First-principles data

At the r2SCAN+rVV10 level, C6H15NO8 (No. 4) shows a m_e* along b of 3.0 m₀ and an electron eff. mass (10° off the (100) normal) of 25 m₀.
According to hybrid DFT (HSE06), La2MnO4 (No. 139) (remark: doubtful: the run may have ended in a false, metastable or unconverged electronic or spin state) has a maximum site-projected spin moment of 2.724 Bohr magnetons.
According to r2SCAN+rVV10, body-centered cubic Mo(100) with a HfO2(010) (Pbca) overlayer (remark: this method missed its lab check) has a film material's bulk k-value (static, out-of-plane) of 22.4 and a bulk ε_∞,zz of the film material (z along the film normal) of 4.88.
According to DFT (PBEsol), Hf5Te4 (I4/m) has an energy below which phonons contribute half of the electrical resistivity at 77 K of 10 meV.
According to DFT (r2SCAN), MnSc2O4 (No. 74) has a magnetization M of 0.00 μ_B/atom.
According to r2SCAN+SOC, holes in α-RbN3 (I4/mcm) has an absolute Seebeck coefficient S(T = 300 K) at doping level N = 1e+18 cm⁻³ of 643 μV K⁻¹, an absolute Seebeck coefficient S(T = 300 K) at doping level N = 1e+19 cm⁻³ of 445 μV K⁻¹, an absolute Seebeck coefficient S(T = 300 K) at doping level N = 1e+20 cm⁻³ of 255 μV K⁻¹ and an absolute Seebeck coefficient S(T = 300 K) at doping level N = 1e+21 cm⁻³ of 110 μV K⁻¹.
According to r2SCAN+SOC, holes in KH4F5 (No. 88) (remark: The holes are so heavy that they may hop rather than move in bands, which the calculation assumes) has a maximum power factor divided by relaxation time at 300 K of 5.0 ×10¹⁰ W/(m K² s), a maximum power factor divided by relaxation time at 600 K of 4.2 ×10¹⁰ W/(m K² s) and a maximum power factor divided by relaxation time at 900 K of 3.7 ×10¹⁰ W/(m K² s).
According to r2SCAN+rVV10, Cs4Ti3S14 (No. 15) has a rate of change of the band gap with pressure of -44.0 meV/GPa, a computed volumetric deformation potential of the energy gap of 0.92 eV, a computed slope of the minimum direct gap vs. ln(V/V_0) of 0.92 eV and an incompressibility K of 20.9 GPa.
At the DFT (r2SCAN) level, a neutral O-site vacancy (V_O) in Lu2GeO5 (No. 14) (Wyckoff 4e, x = 0.4, y = 0.68, z = 0.49, oxygen-rich growth conditions) shows an energy of formation with atoms fixed at their unrelaxed positions of 4.62 eV and a net magnetic moment change Δμ of 0.0 Bohr magnetons.
According to DFT (r2SCAN), K3Co(CN)6 (P21/c) has a C46 of -1.2 GPa.
According to r2SCAN+U+rVV10, KCoMnCl5 (No. 15) has a ⟨q_Bader⟩(K) of 0.87 e, a ⟨q_Bader⟩(Co) of 1.23 e, a ⟨q_Bader⟩(Mn) of 1.47 e and a ⟨q_Bader⟩(Cl) of -0.72 e.
At the DFT (r2SCAN) level, YZnAsO (No. 166) (300 K) shows an upper cut-off frequency enclosing 50% of the integrated spectral thermal conductivity κ(ω) for 100 nm grains of 70 cm^-1 and an upper cut-off frequency enclosing 90% of the integrated spectral thermal conductivity κ(ω) for 100 nm grains of 154 cm^-1.
According to hybrid DFT (HSE06), Nd3CuO6 (No. 10) (remark: 4f levels left out) has a computed E_g of 2.27 eV.
According to DFT (r2SCAN), TaPtCuZn (No. 216) has a perceptual lightness L* of 80, a redness (a*) of -6, a b* value of 9 and a chroma (C*_ab) of 11.
At the DFT (r2SCAN) level, Tm2NiSn6 (Cmmm) shows a ħω_p,a of 5.7 eV, a plasma energy ħω_p in the b direction of 2.8 eV and an ω_p (E ∥ c) of 5.0 eV.
At the r2SCAN+rVV10 level, C6H8Be2F6N4 (C2/c) shows an E above hull of 178 meV per atom, an atomization energy per atom of 4.84 eV atom⁻¹ and a density of 1.96 g/cm3.
At the DFT (r2SCAN) level, ThRhSiH (P4/nmm) shows a real part ε_1 of the complex permittivity for 633 nm light of 6.7 and an imaginary permittivity ε″ at 633 nm of 18.
At the DFT (r2SCAN) level, β-Ta (No. 136) (600 K) shows a third-order force as a percentage of the second-order force for classical thermal displacements of 13, a percentage share of four-phonon interactions in the scattering of heat-conducting phonons of 6 and a percentage of κ_lat carried by phonon coherences of 7.
At the r2SCAN+rVV10 level, NH4NaS (No. 166) shows a conduction-band effective mass of 0.37 m₀.
According to PET-OMAD-S (machine-learned potential), CuAsSe4 (No. 12) (under +1.8% shear between [100] and [010]) has an E_strain of -4.502 meV per atom and a stress in shear of -0.367 GPa.
According to DFT (r2SCAN), Sr2Ag4InGa3 (No. 115) has a plasma energy of 5.12 eV, a r.m.s. Fermi speed of 7.20 ×10⁵ m/s, a ρ_0λ product of 14.0 ×10⁻¹⁶ Ω m², a smallest intraband plasma frequency of 2.97 eV, a maximum plasma energy ħω_p of 5.91 eV and a product of resistivity and electron mean free path along the most favourable axis of 10.6 ×10⁻¹⁶ Ω m².
At the optPBE-vdW level, the (11-20) surface of WC-type RuB (5.7-Å-thick slab) shows an E_vac − E_F of 4.56 eV.
At the DFT-LDA level, the (10-10) surface of La3ZnAl3Si2 (No. 189) (6.2-Å-thick slab) shows a near-Fermi-level density of states (DOS, window half-width ≈ 0.2 eV) of 0.440 states/eV per atom.
At the r2SCAN with HSE06 band edges level, a Co-site vacancy (V_Co) in CoAsS (No. 31) (growth conditions giving the lowest defect formation energy) (remark: further charges may be stable) shows an E_form (E_F at midgap) of 1.92 eV.
At the DFT (r2SCAN) level, Ra3CdSi2O8 (No. 164) shows an energy separation between the two highest valence bands of 0.00 eV.
At the hybrid DFT (HSE06) level, C26H22N4O2 (No. 2) shows a computed E_g of 2.84 eV.
According to DFT (r2SCAN), Y8GeAs4S3 (No. 166) has an Y 4d partial density of states at the Fermi level per eV per Y atom of 0.34, a Ge 4s partial density of states at the Fermi level per eV per Ge atom of 0.002, a Ge 4p partial density of states at the Fermi level per eV per Ge atom of 0.14, an As 4s partial density of states at the Fermi level per eV per As atom of 0.002, an As 4p partial density of states at the Fermi level per eV per As atom of 0.068 and a S 3p partial density of states at the Fermi level per eV per S atom of 0.043.
At the DFT (r2SCAN) level, tetragonal Ni3P (uniaxially strained by +1.2% along [001]) shows a near-Fermi-level density of states (DOS, window half-width ≈ 0.4 eV) of 0.614 states/eV per atom, an E_strain of 0.608 meV per atom and a uniaxial stress (+ tensile, − compressive) of 1.726 GPa.
At the r2SCAN+rVV10 level, KTlGeSeS2 (No. 2) shows an E above hull of 10 meV per atom, an atomization energy per atom of 3.48 eV atom⁻¹, a density of 4.51 g/cm3 and a formation energy per atom including spin-orbit coupling of -0.755 eV atom⁻¹.
At the r2SCAN+rVV10 level, C7H7MnN7O (Cc) (remark: without LO-TO splitting) shows a maximum zone-center phonon frequency (no LO-TO splitting) of 3221 cm^-1.
At the DFT (r2SCAN) level, LaIr4Zn (No. 187) shows a ⟨q_Bader⟩(La) of 1.68 e, a ⟨q_Bader⟩(Ir) of -0.52 e and a ⟨q_Bader⟩(Zn) of 0.39 e.
According to r2SCAN+U, K2Np(PO4)2 (No. 147) has a volume of 16.9 Å^3/atom.